DFT results

At the r²SCAN+rVV10 level, BaNaP (#189) shows a rms displacement along one axis at 0 K (Na) of 0.071 Å, a rms displacement along one axis at 0 K (Ba) of 0.041 Å and a rms displacement along one axis at 0 K (P) of 0.057 Å.

At the r²SCAN+rVV10 level, ClH5Rb6 (#12) shows a rms displacement along one axis at 0 K (Rb) of 0.059 Å, a rms displacement along one axis at 0 K (H) of 0.178 Å and a rms displacement along one axis at 0 K (Cl) of 0.067 Å.

At the r²SCAN level, Fe6Ga6Sc (#71) shows a rms displacement along one axis at 0 K (Sc) of 0.049 Å, a rms displacement along one axis at 0 K (Fe) of 0.039 Å and a rms displacement along one axis at 0 K (Ga) of 0.042 Å.

At the r²SCAN+rVV10 level, B2H6 (P21/c) shows a rms displacement along one axis at 0 K (B) of 0.101 Å and a rms displacement along one axis at 0 K (H) of 0.175 Å.